When DyMn6Sn6 (space group P6/mmm) is calculated with r²SCAN+DMFT at 600 K with a fixed double counting (remark: 4f levels left out), the T_vis of a 10 nm metal film from DMFT is 20 %, the paramagnetic gap from the DMFT optics calculation is 0.0 eV, the ∫σ_DMFT(ω)dω/∫σ_band(ω)dω for ħω below 0.5 eV is 64 %, the optical absorption coefficient α at λ = 5000 nm (DMFT) is 19.9 per μm, the reflectance at a wavelength of 5000 nm from dynamical mean-field theory is 78 % and the DMFT solar absorptance of a flat surface is 43.7 %.
When spinel CdSc2Se4 (at 300 K) is calculated with r²SCAN+rVV10, the κ_L is 4.9 W/m-K, the phonon thermal conductivity of the isotopically pure crystal is 5.0 W/m-K, the phonon thermal conductivity κ_ph in grains of size 100 nm is 2.6 W/m-K, the lattice thermal diffusivity is 3.2 mm²/s, the C_V per unit volume is 1.55 MJ/(m³ K) and the C_v-weighted anharmonic phonon linewidth as % of frequency is 1.6.
When Cs2CuMnS4 (space group Fddd) is calculated with r²SCAN+rVV10, the E_form is -0.98 eV per atom.
We ran DFT (r2SCAN) on ZrNi4Ga3 (space group R-3m) and found that its lightness (L*) is 78, its color coordinate a* is -3, its b* (CIELAB color) is 10 and its metric chroma C*_ab is 10.
We ran DFT (r2SCAN) on Sc2Ti2C3 (space group C2/m) and found that its spontaneous magnetization is 0.037 T and its Fermi-level spin polarization is -52 %.
We ran r²SCAN+U on BaCoPuO6 (space group P-31c) and found that its magnetic moment per atom is 0.11 μB/atom.
We ran r²SCAN+U shifted to the HSE06 gap on KUCl6 (space group C2) and found that its direct absorption onset at α = 1 μm⁻¹ is 4.16 eV, its calculated energy difference ΔE (absorption onset minus band gap) is 0.35 eV, its direct absorption onset at α = 10 μm⁻¹ is 4.22 eV, its absorption coefficient at 589 nm from direct transitions is 0.00 per μm and its ideal solar cell efficiency η (thickness L = 0.5 μm, direct absorption) is 0.0 %.
We ran DFT (r2SCAN) on the Ruddlesden-Popper Sr2TiO4 (101) surface (terminated by half a plane of O, with Sr beneath) and found that its outward relaxation of surface O atoms relative to the slab center is -0.02 angstrom.
We ran r²SCAN+rVV10 on C13H11CoNO6 (space group P-1) and found that its number of electrons in occupied 2p states per N atom is 3.5, its band center ε_2p − E_VBM of occupied N states is -5.37 eV, its number of electrons in occupied 1s states per H atom is 0.5, its band center ε_1s − E_VBM of occupied H states is -7.05 eV, its number of electrons in occupied 3d states per Co atom is 7.2 and its band center ε_3d − E_VBM of occupied Co states is -1.84 eV.
We ran DFT (r2SCAN) on LaRhS (space group P-6m2) and found that its ε_2^inter(0.5 eV) is 5.2, its ε_2^inter(0.75 eV) is 5.3, its ε_2^inter(1 eV) is 4.5, its ε_2^inter(1.25 eV) is 7.3, its ε_2^inter(1.5 eV) is 20 and its ε_2^inter(2 eV) is 13.
We ran DFT (r2SCAN) on Ta5Nb2Co6 (space group R-3m) and found that its B is 168 GPa.
We ran hybrid DFT (HSE06) on K4CaBr6 (space group R-3c) and found that its calculated E_g^dir is 5.62 eV, its calculated fundamental gap including spin–orbit effects is 5.45 eV and its calculated spin-orbit-corrected direct band-gap energy is 5.45 eV.
We ran DFT (r2SCAN) on the NaBaAlWO6 (210) surface (space group F-43m) and found that its E_surf is 1.17 J/m².
When CaRh6Sn6 (space group Immm) is calculated with DFT (r2SCAN), the cell volume per atom is 18.4 A^3/atom.
When SrMnSbF (space group P4/nmm) is calculated with DFT (r2SCAN), the energy offset ΔE to the next same-spin valence band is 0.00 eV.
We ran hybrid DFT (HSE06) on a random solid solution of In0.625Ga0.375Se (space group P63/mmc) and found that its calculated fundamental gap including spin–orbit effects is 1.38 eV and its calculated band gap bowing parameter is 0.25 eV.
When BiScO3(010) [Cc] with a Ta(110) [Im-3m] overlayer is calculated with r²SCAN+rVV10, the minimum atom–atom distance between film and substrate is 2.03 angstrom and the potential step due to the interface dipole is 1.22 eV.
When Li3MoCl6 (space group P-31c) is calculated with r²SCAN + SOC, the orbital magnetic moment of molybdenum with spins along c is -0.054 μ_B and the Mo orbital magnetic moment (spin quantization axis along [1 −1 0]) is -0.054 μ_B.
When KAgReCl6 (space group P-31c) is calculated with r²SCAN+rVV10, the absolute value of eQV_zz/h at the chlorine nucleus is 28.4 MHz and the highest nuclear quadrupole resonance frequency of chlorine is 14.4 MHz.
When a (100)-cut slab of Cd2HgTe3 (about 14 Å thick ({11-20} on the underlying hexagonal axes), with Se for the outermost Te) is calculated with PBEsol+D3, the valence band maximum below the vacuum level is 5.48 eV.
When the neutral cadmium vacancy (V_{Cd}) in Mg2HgCdS4 (space group I-42m) (Cd-rich) is calculated with DFT (r2SCAN), the ΔM_tot is 0.0 μ_B.
We ran DFT-PBEsol on Co2NbGa (space group Fm-3m) and found that its majority-spin plasma energy is 2.9 eV, its majority-spin DOS at E_F is 0.23 per eV per atom, its λ_ep for majority-spin carriers is 0.27 and its majority-spin transport electron-phonon coupling constant is 0.30.
When P63mc AlN(11-20) on Fm-3m Al(111) is calculated with r²SCAN+rVV10 (remark: this method missed its lab check), the static dielectric constant ε_⊥ of the film perpendicular to its plane is 7.86.
When HfSnSe2Te2 (space group P3m1) (at 3 GPa) is calculated with rev-vdW-DF2, the calculated energy band gap is 0.00 eV.
We ran r²SCAN+rVV10 on Ba2OI2 (space group Ibam) and found that its effective hole mass along the crystallographic c axis is 1.8 m0, its hole eff. mass (a direction) is 1.8 m0 and its hole effective mass along the b axis is 4.3 m0.
When RbLa2AgS4 (space group Cmcm) is calculated with r²SCAN+rVV10, the electron effective mass along the a axis is 0.48 m0, the electron effective mass along [010] is 1.1 m0 and the effective mass of electrons along the crystallographic c axis is 4.5 m0.
When ZnO(10-10) [P63mc] on top of SiO2(10-10) [P3221] is calculated with r²SCAN+rVV10 with HSE06 band edges, the valence band offset of the film with respect to the substrate is 1.45 eV and the conduction band offset of the film with respect to the substrate is -3.89 eV.
When cubic KTaO3 (+0.5% biaxial strain in the (110) plane) is calculated with r²SCAN-L (remark: doubtful), the hole effective mass m_h* harmonically averaged over directions is 1.566 m0.
When V2Nb2S5Se3 (space group Pm) (no spin) is calculated with r²SCAN+D3(BJ) (remark: doubtful: it includes the strain energy of another functional's geometry), the energy relative to the ferromagnetically initialized configuration is 196.9 meV per V atom.
When BeZn2SeTe2 (space group P63mc) is calculated with DFT (LDA), the calculated smallest direct gap is 0.800 eV.
We ran r²SCAN+U+rVV10 on LiTlFeCl5 (space group C2/c) and found that its nearest-neighbour bond length d(Fe–Cl) is 2.21 angstrom, its nearest-neighbour bond length d(Li–Cl) is 2.30 angstrom and its nearest-neighbour bond length d(Tl–Cl) is 2.94 angstrom.
When ZrSe3 (space group P21/m) (+3% biaxial strain in the (001) plane, other dimensions held) is calculated with r²SCAN+D3(BJ), the calculated smallest direct gap is 1.198 eV.